When Mg2NiGe in P63/mmc is calculated with r2SCAN, the interband part of Im ε(ω) at a photon energy of 0.5 eV is 24, the interband part of Im ε(ω) at a photon energy of 0.75 eV is 15, the interband part of Im ε(ω) at a photon energy of 1 eV is 10, the interband part of Im ε(ω) at a photon energy of 1.25 eV is 12, the interband part of Im ε(ω) at a photon energy of 1.5 eV is 22 and the interband part of Im ε(ω) at a photon energy of 2 eV is 22.
We ran r2SCAN on Sr2Cu3AuGa4 in P-4m2 and found that its interband part of Im ε(ω) at a photon energy of 3 eV is 4.8 and its interband part of Im ε(ω) at a photon energy of 5 eV is 6.1.
When Ba2AgIn2 in C2/m, No. 12 is calculated with r2SCAN, the interband part of Im ε(ω) at a photon energy of 3 eV is 12 and the interband part of Im ε(ω) at a photon energy of 5 eV is 3.7.
We ran r2SCAN on Y5Ge3 in P63/mcm, No. 193 and found that its interband part of Im ε(ω) at a photon energy of 0.5 eV is 18, its interband part of Im ε(ω) at a photon energy of 0.75 eV is 19, its interband part of Im ε(ω) at a photon energy of 1 eV is 13, its interband part of Im ε(ω) at a photon energy of 1.25 eV is 14, its interband part of Im ε(ω) at a photon energy of 1.5 eV is 20 and its interband part of Im ε(ω) at a photon energy of 2 eV is 17.